Computed values

Calculations on the BaCd2Cl6 (10-11) surface [#162] with band alignment in G0W0 (on r2SCAN's bands) yield a surface ionisation energy by G0W0 at the most stable face of 9.49 eV and a surface electron affinity by G0W0 at the most stable face of 2.92 eV.
With r2SCAN meta-GGA, we obtain for Sr2Pd3ZnGe4 [#115] a nearest neighbours (Pd–Ge) of 2.54 Å, a nearest neighbours (Zn–Ge) of 2.58 Å and a nearest neighbours (Sr–Ge) of 3.33 Å.
With r2SCAN meta-GGA, we obtain for Rh4Zn3Ge [#166] a formation energy of -0.56 eV per atom.
With rVV10, we obtain for UAuC2 [#129] a net magnetic moment of 0.37 μB per atom.
Calculations on electrons in the conduction band of aragonite-type LaBO3 with r2SCAN + SOC (remark: The electrons are so heavy that they may hop rather than move in bands, which the calculation assumes) yield a Seebeck coefficient at 300 K (doping 1e+18 per cm³) of -808 μV/K, a Seebeck coefficient at 300 K (doping 1e+19 per cm³) of -610 μV/K, a Seebeck coefficient at 300 K (doping 1e+20 per cm³) of -412 μV/K and a Seebeck coefficient at 300 K (doping 1e+21 per cm³) of -212 μV/K.
Calculations on LaNbRh2Bi2 [#31] with r2SCAN meta-GGA yield a formation energy of -0.64 eV per atom.
With r2SCAN+U and HSE06, we obtain for 8H-BaMnO3 [#194] a strongest infrared line of 355 cm-1, a strongest infrared line's intensity of 1542 km/mol, a total infrared intensity of 4949 km/mol and a highest polar longitudinal frequency of 729 cm-1.
Calculations on BaMg2Ga2N4 [#8] (at 600 K) with r2SCAN meta-GGA yield a lattice thermal conductivity within one 100 nm grain (a) of 2.2 W/(m K), a lattice thermal conductivity within one 100 nm grain (b) of 4.2 W/(m K) and a lattice thermal conductivity within one 100 nm grain (c) of 2.1 W/(m K).
With r2SCAN+rVV10, we obtain for trigonal La2O2Se(0001) on monoclinic MgMoO4(110) a work of separation of 0.85 J/m², a shortest distance across of 2.03 Å and an interface dipole of -0.61 eV.
With rVV10, we obtain for C5H5NTe3 [P-1] (remark: doubtful: the gap is so narrow that the bands may be inverted) a hole mass (harmonic mean over directions) of 1.526 m_e.
Calculations on Nb2Te2Se [#12] with r2SCAN meta-GGA yield a volume of 23.6 Å³ per atom.
With r2SCAN+U+rVV10, we obtain for MoF5 [C2/m] a computed band gap of 1.82 eV.